Task: estimate the r2SCAN+rVV10 shifted to the HSE06 gap result for VOF3 (vanadium trifluoride oxide) (No. 6).
Answer: direct absorption edge (α = 1 μm⁻¹) 5.08 eV, calculated energy difference ΔE (absorption onset minus band gap) 0.35 eV, direct absorption edge (α = 10 μm⁻¹) 5.36 eV, coefficient of direct absorption for 589 nm light 0.00 per μm and ideal solar conversion efficiency of a 0.5 micron thick PV cell without phonon-assisted absorption 0.0 %

Task: estimate the r2SCAN+rVV10 shifted to the HSE06 gap result for NaCdPS4 (No. 82).
Answer: direct absorption edge (α = 1 μm⁻¹) 4.41 eV, calculated energy difference ΔE (absorption onset minus band gap) 0.40 eV, direct absorption edge (α = 10 μm⁻¹) 4.82 eV, coefficient of direct absorption for 589 nm light 0.00 per μm and ideal solar conversion efficiency of a 0.5 micron thick PV cell without phonon-assisted absorption 0.0 %

Task: estimate the r2SCAN shifted to the HSE06 gap result for Rb2CrO4 (Pnma).
Answer: direct absorption edge (α = 1 μm⁻¹) 4.64 eV, calculated energy difference ΔE (absorption onset minus band gap) 0.04 eV, direct absorption edge (α = 10 μm⁻¹) 4.69 eV, coefficient of direct absorption for 589 nm light 0.00 per μm and ideal solar conversion efficiency of a 0.5 micron thick PV cell without phonon-assisted absorption 0.0 %

Q: What does r2SCAN+rVV10 shifted to the HSE06 gap give for Tl2AgScCl6 (R-3)?
A: The direct absorption edge (α = 1 μm⁻¹) is 4.66 eV, the calculated energy difference ΔE (absorption onset minus band gap) is 0.09 eV, the direct absorption edge (α = 10 μm⁻¹) is 4.80 eV, the coefficient of direct absorption for 589 nm light is 0.00 per μm and the ideal solar conversion efficiency of a 0.5 micron thick PV cell without phonon-assisted absorption is 0.0 %.

Task: estimate the r2SCAN+rVV10 shifted to the HSE06 gap result for C20H22Br2N2O2 (No. 2).
Answer: direct absorption edge (α = 1 μm⁻¹) 3.33 eV, calculated energy difference ΔE (absorption onset minus band gap) 0.10 eV, direct absorption edge (α = 10 μm⁻¹) 3.73 eV, coefficient of direct absorption for 589 nm light 0.00 per μm and ideal solar conversion efficiency of a 0.5 micron thick PV cell without phonon-assisted absorption 2.0 %

Q: What does r2SCAN+rVV10 shifted to the HSE06 gap give for C4H10N12O2 (No. 9)?
A: The direct absorption edge (α = 1 μm⁻¹) is 4.09 eV, the calculated energy difference ΔE (absorption onset minus band gap) is 0.15 eV, the direct absorption edge (α = 10 μm⁻¹) is 4.09 eV, the coefficient of direct absorption for 589 nm light is 0.00 per μm and the ideal solar conversion efficiency of a 0.5 micron thick PV cell without phonon-assisted absorption is 0.0 %.

Task: estimate the r2SCAN+rVV10 shifted to the HSE06 gap result for CH2HgN5 (No. 14).
Answer: direct absorption edge (α = 1 μm⁻¹) 4.63 eV, calculated energy difference ΔE (absorption onset minus band gap) 0.17 eV, direct absorption edge (α = 10 μm⁻¹) 4.81 eV, coefficient of direct absorption for 589 nm light 0.00 per μm and ideal solar conversion efficiency of a 0.5 micron thick PV cell without phonon-assisted absorption 0.0 %

Q: What does r2SCAN+rVV10 shifted to the HSE06 gap give for C6H20Cl4N4 (No. 12)?
A: The direct absorption edge (α = 1 μm⁻¹) is 5.35 eV, the calculated energy difference ΔE (absorption onset minus band gap) is 0.16 eV, the direct absorption edge (α = 10 μm⁻¹) is 5.41 eV, the coefficient of direct absorption for 589 nm light is 0.00 per μm and the ideal solar conversion efficiency of a 0.5 micron thick PV cell without phonon-assisted absorption is 0.0 %.